Simulation summary

## Ca₂WO₅ [P2₁/c]
r²SCAN+rVV10 results
volume of the conventional unit cell: 406.1 Å³
number of formula units Z: 4

## Sc2AgSn [Fm-3m]
GGA-PBEsol results
volume of the conventional unit cell: 327.8 Å³
number of formula units Z: 4

## Ag₂CdGeTe₄ [I4̄2m]
r²SCAN+rVV10 results
volume of the unit cell: 506.2 Å³
number of formula units Z: 2

## NiAl [Imma]
PET-MAD-S 1.6 (machine-learned potential) results
cell volume (8 atoms): 94.79 Å³